Simulation summary

formula; space group; method; remark; result
Na2CaCeF8; I-4m2; DFT (r2SCAN); -; "E_CB2 − E_CB1 0.00 eV; hole effective mass 3.5 m_0; hole DOS effective mass 3.7 m_0; valence band effective density of states Nv at 300 K 1.8e+20 per cm³; E(VB) − E(VB−1) 0.06 eV"
film of Fm-3m LaBi(100) on Cmcm CsCuO(010); -; r2SCAN+rVV10; this method failed a lab check: work of separation; ideal work of separation 0.65 J m⁻²
Hf5Sn4; P63/mcm; DFT (r2SCAN); -; "dip position in the reflection spectrum 480 nm; dip reflectivity R_dip 45 %"
LaMg4Rh; Pmma; DFT (r2SCAN); -; "CIE L* 81; CIE a* 3; color parameter b* 4; C* (CIELAB color) 5"